Simulation summary

* trigonal BaBi2O6 in P-31m: the study of doping limits (r2SCAN, against HSE06's band edges) n-type doping limit below the conduction-band bottom -1.14 eV
* monoclinic Ga4SnSe7 in Pc: r2SCAN+rVV10 electrons per atom (filled shells, Se 4p) 4.4, band centre from the valence band top (filled shells, Se 4p) -2.34 eV